DFT results

Within PBEsol+DMFT, AuAgCo6In4 [P3m1, No. 156] is found to have an electronic heat capacity coefficient γ of 44.32 mJ/(mol K²).

Within PBEsol+DMFT, NbSiC2 [Pmc21, No. 26] is found to have an electronic heat capacity coefficient γ of 3.880 mJ/(mol K²).

RuIrCo [P3m1, No. 156] was studied in PBEsol+DMFT, where its electronic heat capacity coefficient γ equals 19.374 mJ/(mol K²).

A (110) slab of Hf4MoPd [P4/mmm, No. 123] (9.4 Å film) was studied in PBEsol+DMFT, where its electronic heat capacity coefficient γ equals 18.078 mJ/(mol K²).

Within PBEsol+DMFT, Ni2SnSb [P-6m2, No. 187] (+2.4% biaxial strain in the (0001) plane) is found to have an electronic heat capacity coefficient γ of 5.916 mJ/(mol K²).

MgYCoCu3 [R3m] was studied in PBEsol+DMFT, where its electronic heat capacity coefficient γ equals 13.254 mJ/(mol K²).

CoNi5 [C2/m, No. 12] (-2% biaxial strain in the (001) plane) was studied in PBEsol+DMFT, where its electronic heat capacity coefficient γ equals 127.80 mJ/(mol K²).

paramontroseite VO2 [Pnma, No. 62] (-1% biaxial strain in the (001) plane) was studied in PBEsol+DMFT, where its electronic heat capacity coefficient γ equals 27.312 mJ/(mol K²).

ordered TaTiGe0.5Si0.5 [P4mm, No. 99] was studied in PBEsol+DMFT, where its electronic heat capacity coefficient γ equals 4.551 mJ/(mol K²).

MoAl4 [I4/m, No. 87] was studied in PBEsol+DMFT, where its electronic heat capacity coefficient γ equals 8.015 mJ/(mol K²).

Ti4CuAg [P4/mmm, No. 123] was studied in PBEsol+DMFT, where its electronic heat capacity coefficient γ equals 10.692 mJ/(mol K²).

Within PBEsol+DMFT, MgVBr6 [R-3] (+3% biaxial strain in the (0001) plane) is found to have an electronic heat capacity coefficient γ of 79.744 mJ/(mol K²).

A (001) slab of NiSbTe [P213, No. 198] (6.3 Å film) was studied in PBEsol+DMFT, where its electronic heat capacity coefficient γ equals 8.349 mJ/(mol K²).

Within PBEsol+DMFT, Ti2GeN [P63/mmc, No. 194] is found to have an electronic heat capacity coefficient γ of 5.776 mJ/(mol K²).

Within PBEsol+DMFT, Fe2CoNi3 [P-3m1, No. 164] is found to have an electronic heat capacity coefficient γ of 107.28 mJ/(mol K²).

Within PBEsol+DMFT, LaNiSiN [P4/nmm, No. 129] is found to have an electronic heat capacity coefficient γ of 4.436 mJ/(mol K²).

MoNi3 [P63/mmc, No. 194] was studied in PBEsol+DMFT, where its electronic heat capacity coefficient γ equals 12.772 mJ/(mol K²).

Within PBEsol+DMFT, Pd3Ag [Cmmm] is found to have an electronic heat capacity coefficient γ of 13.068 mJ/(mol K²).

Within PBEsol+DMFT, a (001) slab of TaNi [P4/nmm, No. 129] (5.8 Å film) is found to have an electronic heat capacity coefficient γ of 8.766 mJ/(mol K²).

Within PBEsol+DMFT, TaNi2Ga [P4/mmm, No. 123] is found to have an electronic heat capacity coefficient γ of 6.976 mJ/(mol K²).

Within PBEsol+DMFT, Ti3AuIn2 [P4/mmm, No. 123] is found to have an electronic heat capacity coefficient γ of 19.710 mJ/(mol K²).

RhPt [Pm-3m, No. 221] was studied in PBEsol+DMFT, where its electronic heat capacity coefficient γ equals 8.716 mJ/(mol K²).

Within PBEsol+DMFT, NiCoSi [P4/nmm] is found to have an electronic heat capacity coefficient γ of 10.521 mJ/(mol K²).

Within PBEsol+DMFT, MgCo2BiO6 [R3, No. 146] (at 16 GPa) is found to have an electronic heat capacity coefficient γ of 11.52 mJ/(mol K²).

LaYPt4Ni6 [Immm, No. 71] was studied in PBEsol+DMFT, where its electronic heat capacity coefficient γ equals 73.30 mJ/(mol K²).

Rh2Cu2Zn [R-3m] was studied in PBEsol+DMFT, where its electronic heat capacity coefficient γ equals 11.000 mJ/(mol K²).

Ba3RuSb2O6 [P-3m1, No. 164] was studied in PBEsol+DMFT, where its electronic heat capacity coefficient γ equals 6.80 mJ/(mol K²).

Within PBEsol+DMFT, TaIrCo4 [F-43m, No. 216] (+1.5% biaxial strain in the (001) plane) is found to have an electronic heat capacity coefficient γ of 76.86 mJ/(mol K²).

A (001) slab of ZrCoSi [Pnma, No. 62] (14.1 Å film) was studied in PBEsol+DMFT, where its electronic heat capacity coefficient γ equals 7.242 mJ/(mol K²).

The (110) surface of Y2RuCo [Fm-3m] (9.4 Å film) was studied in PBEsol+DMFT, where its electronic heat capacity coefficient γ equals 24.152 mJ/(mol K²).

Sc3Rh2Al [P4/mmm] was studied in PBEsol+DMFT, where its electronic heat capacity coefficient γ equals 7.470 mJ/(mol K²).

Within PBEsol+DMFT, VCo3 [Pm-3m, No. 221] is found to have an electronic heat capacity coefficient γ of 11.436 mJ/(mol K²).